First-principles data

Compound & Space group & Method & Remark & Result \\
\hline
CaCu3SiGe3O12 & R-3 & HSE06 hybrid DFT & - & unit cell volume (hexagonal axes) 546.3 Å³; number of atoms in the cell 60 \\
monoclinic Ba2BiTaO6 & - & SevenNet-0+D3(BJ) (machine-learned potential) & - & unit cell volume 318.9 Å³; number of formula units Z 2 \\
TiTaSiGe & Pmn21 & DFT (PBE) & - & unit cell volume 129.6 Å³; number of atoms in the cell 8; volume per atom 16.20 Å³ \\
LiScAlBiO6 & R3 & MACE-MPA-0+D3(BJ) (machine-learned potential) & - & unit cell volume (hexagonal axes, Z = 3) 334.0 Å³ \\
potassium zinc chloride (K2ZnCl4) & I4/mmm & r2SCAN meta-GGA & - & unit cell volume 372.4 Å³; number of atoms in the cell 14; volume per atom 26.60 Å³ \\
BeZn4S4Te & R3m & r2SCAN meta-GGA & - & unit cell volume (hexagonal axes, Z = 3) 606.7 Å³; volume per atom 20.22 Å³ \\
AgBC4PN3 & R3m & PET-OMat-S (machine-learned potential) & - & unit cell volume (hexagonal axes) 626.3 Å³; number of formula units Z 3 \\
Mg5FeRh6 & Immm & r2SCAN meta-GGA & - & unit cell volume (24 atoms) 346.8 Å³; volume per atom 14.45 Å³ \\
Fe7Si2 & P-3m1 & r2SCAN meta-GGA & - & unit cell volume (9 atoms) 101.6 Å³ \\
Pb4C3Ge & Cm & SevenNet-0 (machine-learned potential) & - & unit cell volume 347.0 Å³; number of atoms in the cell 16 \\
CaLaP & R3m & r2SCAN+rVV10 & - & unit cell volume (hexagonal axes, Z = 3) 302.7 Å³; volume per atom 33.63 Å³ \\
antiperovskite Sc3CSn & - & rMS-RPBEl & - & unit cell volume (5 atoms) 94.54 Å³; volume per atom 18.91 Å³ \\
wurtzite indium(III) arsenide & - & GFN1-xTB (tight binding) & - & unit cell volume (4 atoms) 112.4 Å³ \\
Ga6P5As & P3m1 & GFN1-xTB (tight binding) & - & unit cell volume 272.8 Å³; number of atoms in the cell 12; volume per atom 22.73 Å³ \\
BeNa2SnS4 & I-4 & PET-OMat-S (machine-learned potential) & - & unit cell volume 370.0 Å³; number of atoms in the cell 16 \\
Sn4SSe3 & P4/mmm & DFT (PBEsol) & - & unit cell volume 204.6 Å³; number of formula units Z 1 \\
CaNi2F6 & P-31m & r2SCAN meta-GGA & - & unit cell volume 113.8 Å³; number of formula units Z 1 \\
Ti2CoPt & P4/mmm & r2SCAN meta-GGA & - & unit cell volume 57.60 Å³; number of atoms in the cell 4 \\
CrHfN2 & P4/mmm & PET-OMat-S (machine-learned potential) & - & unit cell volume (Z = 1) 42.37 Å³; volume per atom 10.59 Å³ \\
ordered Mg0.5Cd0.25Zn0.25Se & P-4m2 & OFR2 & - & unit cell volume (8 atoms) 203.6 Å³ \\
MnV2S4 & P-1 & r2SCAN meta-GGA & not the ground state & unit cell volume (Z = 1) 119.4 Å³ \\
Zn5Te3Se2 & P2221 & r2SCAN+rVV10 & - & unit cell volume 2058 Å³; number of atoms in the cell 80; volume per atom 25.72 Å³ \\
elemental silver (Ag) & Fm-3m & DFT (PBE) & - & unit cell volume 71.93 Å³; number of atoms in the cell 4 \\
Fe4GaSn2Ge & I4mm & DFT (PBEsol) & - & unit cell volume (Z = 4) 419.1 Å³ \\
MnGa2Sn6 & P-62m & r2SCAN meta-GGA & not the ground state & unit cell volume 213.1 Å³; number of atoms in the cell 9; volume per atom 23.68 Å³ \\
Zr4CN3 & Cmmm & r2SCAN+SOC & - & unit cell volume 197.1 Å³; number of atoms in the cell 16; volume per atom 12.32 Å³ \\
palladinite (palladium(II) oxide) & - & r2SCAN meta-GGA & - & unit cell volume (Z = 2) 50.17 Å³ \\
ordered Cd0.6Zn0.4S & Imm2 & PET-OMat-S (machine-learned potential) & - & unit cell volume 472.0 Å³; number of atoms in the cell 20 \\
SrHfPt2 & Cmmm & DFT (PBEsol) & - & unit cell volume (8 atoms) 167.2 Å³ \\
RbZnInBr6 & P312 & HSE06 hybrid DFT & - & unit cell volume (9 atoms) 321.5 Å³ \\
Ca6TiO8 & Fm-3m & CHGNet 0.3.0 (machine-learned potential) & - & unit cell volume 859.1 Å³; number of formula units Z 4 \\
Hg2CrO5 & C2/m & r2SCAN+U & - & unit cell volume (Z = 4) 535.0 Å³ \\